First-principles data

r2SCAN run on CsHSn (space group Ama2) finished: bulk modulus B0 = 13 GPa
PET-OMAD-S (machine-learned potential) run on LaAuZn (space group Pnma) (remark: doubtful: it relaxed to a cell whose proportions differ from the given one's by over 8%) finished: bulk modulus B0 = 72 GPa
r2SCAN run on Co3Fe2 (space group I4/mmm) finished: bulk modulus B0 = 202 GPa
PBEsol run on Cl6IrNaRb2 (space group Fm-3m) finished: bulk modulus B0 = 25 GPa
r2SCAN run on V5Zn (space group Cmmm) finished: bulk modulus B0 = 131 GPa
PET-OMAD-S (machine-learned potential) run on Ag2Ga2STe3 (space group P1), P1 order with 58% unlike pairs finished: bulk modulus B0 = 47 GPa
r2SCAN run on Al2CFe6 (space group P4/mmm) finished: bulk modulus B0 = 159 GPa
r2SCAN run on LaNi4Si (space group Cmmm) finished: bulk modulus B0 = 148 GPa
r2SCAN run on Al20V2Y (space group Fd-3m) finished: bulk modulus B0 = 101 GPa
r2SCAN run on HfIr2Mn (space group P4/mmm) finished: bulk modulus B0 = 220 GPa
MACE-MPA-0 (machine-learned potential) run on NbPd6Ta (space group P2_1/m), 2 + 2 superlattice finished: bulk modulus B0 = 191 GPa
r2SCAN run on FeHfSi2Zr (space group C2/m) finished: bulk modulus B0 = 149 GPa
r2SCAN+rVV10 run on elpasolite Cs2NaYBr6 (space group Fm-3m) finished: bulk modulus B0 = 21 GPa
PBEsol run on LaO (space group Fm-3m) finished: bulk modulus B0 = 141 GPa
r2SCAN run on AlVO4 (space group I-4) finished: bulk modulus B0 = 8 GPa
r2SCAN run on MnPtPd2 (space group P4/mmm) finished: bulk modulus B0 = 181 GPa
r2SCAN+U run on HfWO4 (space group Pmc21) finished: bulk modulus B0 = 200 GPa
r2SCAN run on Ba3Bi2MgO9 (space group P-3m1) finished: bulk modulus B0 = 116 GPa
SevenNet-0 (machine-learned potential) run on AgAu2Cu (space group Immm) finished: bulk modulus B0 = 121 GPa
r2SCAN run on La2PdAgZn4 (space group Amm2) finished: bulk modulus B0 = 77 GPa
PBEsol run on C4TiZr4 (space group I4/m) finished: bulk modulus B0 = 192 GPa
PBEsol run on AlH6Mn (space group R-3) finished: bulk modulus B0 = 35 GPa
r2SCAN run on Co3Ir4Rh2 (space group C2/m) finished: bulk modulus B0 = 281 GPa
r2SCAN run on Mg3GaN3 (space group P2/m) finished: bulk modulus B0 = 133 GPa